monoclinic Sc4Bi2AsSe (P2/m) | r2SCAN meta-GGA | orbital-resolved DOS at EF for Sc 3d (eV⁻¹ per Sc atom) 0.58 | orbital-resolved DOS at EF for Bi 6s (eV⁻¹ per Bi atom) 0.002 | orbital-resolved DOS at EF for Bi 6p (eV⁻¹ per Bi atom) 0.11 | orbital-resolved DOS at EF for As 4s (eV⁻¹ per As atom) 0.004 | orbital-resolved DOS at EF for As 4p (eV⁻¹ per As atom) 0.054 | orbital-resolved DOS at EF for Se 4p (eV⁻¹ per Se atom) 0.042
monoclinic cobalt metaborate (CoB2O4) (C2/c), calculated at 600 K | r2SCAN+U | cutoff frequency for 50% of the phonon heat transport in 100 nm grains 202 1/cm | cutoff frequency for 90% of the phonon heat transport in 100 nm grains 709 1/cm
trigonal Co2SiGe2 (P-3m1) | DFT-LDA (remark: without LO-TO splitting) | highest optical phonon frequency at Γ 339 1/cm
monoclinic Ti6O11 (C2/m) | r2SCAN meta-GGA | B0 92 GPa
tetragonal Sr2Pd3SnAs4 (P-4m2) | r2SCAN meta-GGA | Fermi-level DOS including spin-orbit effects 0.35 per eV per atom
YAlCO (R-3m), -2.4% uniaxial strain along [11-20] | HSE06 hybrid DFT | calculated minimum direct energy gap 1.894 eV
orthorhombic ZrSc2Pt3Zn3 (Amm2) | r2SCAN meta-GGA | lattice parameter along the a axis 3.549 Å | b-axis lattice constant 12.34 Å | lattice constant c 7.101 Å | mass per unit volume 10.28 g/cm³ | average distance from each atom to its closest neighbor 2.668 Å
cubic Ca2Au6Ge (Fm-3m) | r2SCAN meta-GGA | abs. cross section per particle volume (small sphere in water, 400–700 nm) 25 μm²/μm³ | abs. cross section per particle volume (small sphere in water, 700–1350 nm) 4.3 μm²/μm³
monoclinic magnesium metaniobate (MgNb2O6) (C2/m) | r2SCAN meta-GGA | Pugh's ratio B/G 2.30 | longitudinal wave velocity 6.33 km s⁻¹ | shear wave velocity 3.32 km s⁻¹ | mean sound velocity vm 3.72 km s⁻¹ | characteristic Debye temperature Θ 478 K | minimum lattice contribution to the thermal conductivity 1.3 W/m·K
trigonal Sr2Ni3CuSi2 (P3m1) | r2SCAN meta-GGA (remark: metallic, and in good metals electrons carry most of the heat) | electronic contribution to the thermal conductivity at room temperature (Wiedemann–Franz law) 68 W/m·K | Pugh's ratio B/G 2.10 | longitudinal wave velocity 5.07 km s⁻¹ | shear wave velocity 2.74 km s⁻¹ | mean sound velocity vm 3.06 km s⁻¹ | characteristic Debye temperature Θ 344 K | minimum lattice contribution to the thermal conductivity 0.84 W/m·K
PrMg3 (Fm-3m) | r2SCAN meta-GGA | plasma frequency ωp 4.32 eV | root-mean-square Fermi velocity 6.34 ×10⁵ m/s | product of electrical resistivity ρ and carrier mean free path λ 16.9 ×10⁻¹⁶ Ω m²
tetragonal ordered Mg0.2Cd0.8O (I4/m) | r2SCAN + spin-orbit coupling (remark: The undoped crystal's own electrons and holes change the coefficient by 10 μV/K or more up to 10¹⁹ per cm³ at 600 K and up to 10²⁰ at 900 K, and the second set's often at heavier doping and lower temperature too. Those values, of which some even have their sign reversed, hang on the gap, and on giving electrons and holes the same relaxation time. r2SCAN usually makes a gap too narrow. HSE06 gives these bands a gap of 1.33 eV) | intrinsic conductivity normalised by the relaxation time τ at 600 K 0.078 ×10¹⁸ per Ω m s | intrinsic conductivity normalised by the relaxation time τ at 900 K 0.70 ×10¹⁸ per Ω m s